Calculations on Sr2MnZnO2S2 (space group P3m1, trigonal) with TM (remark: other calculations of this phase find no net moment) yield a magnetic moment of 5.00 μB/formula unit.
Calculations on Ba3Sn2 (space group P4/mbm, tetragonal) with r2SCAN+rVV10 (remark: the magnetic order is undecided) yield a net moment of 0.43 μB/formula unit.